TlTe in Fm-3m | DFT (PBEsol) | logarithmic average phonon frequency ω_log: 5.7 meV | defect-free London length λL: 40 nm | ξ0 (clean limit): 336 nm | superconducting gap variation over the Fermi surface: 50 % | λ × mean-squared phonon energy: 46 meV²
CaAcRuIr₃ in R3m | DFT (PBEsol) | logarithmic average phonon frequency ω_log: 8.0 meV | defect-free London length λL: 104 nm | ξ0 (clean limit): 12 nm | superconducting gap variation over the Fermi surface: 35 % | λ × mean-squared phonon energy: 138 meV²
ZrNbAs in I4/mmm | DFT (PBEsol) | logarithmic average phonon frequency ω_log: 15.2 meV | defect-free London length λL: 60 nm | ξ0 (clean limit): 197 nm | superconducting gap variation over the Fermi surface: 98 % | λ × mean-squared phonon energy: 190 meV²
CuHg₄ in Im3̄m | DFT (PBEsol) | logarithmic average phonon frequency ω_log: 4.1 meV | defect-free London length λL: 37 nm | ξ0 (clean limit): 292 nm | superconducting gap variation over the Fermi surface: 36 % | λ × mean-squared phonon energy: 36 meV²
Ag₃GeTe₄ in I4̄2m | DFT (PBEsol) | logarithmic average phonon frequency ω_log: 5.9 meV | λ × mean-squared phonon energy: 40 meV²
Li₂PtAl in F4̄3m | DFT (PBEsol) | logarithmic average phonon frequency ω_log: 16.5 meV | λ × mean-squared phonon energy: 270 meV²
Hf₃Zr₃ReBi₂ in P6̄2m | DFT (PBEsol) | logarithmic average phonon frequency ω_log: 6.0 meV | defect-free London length λL: 138 nm | ξ0 (clean limit): 7 nm | superconducting gap variation over the Fermi surface: 30 % | λ × mean-squared phonon energy: 170 meV²
NiAs-type TiAs in P6₃/mmc | DFT (PBEsol) | logarithmic average phonon frequency ω_log: 19.9 meV | λ × mean-squared phonon energy: 197 meV² | thermodynamic critical field Hc at 0 K: 0 mT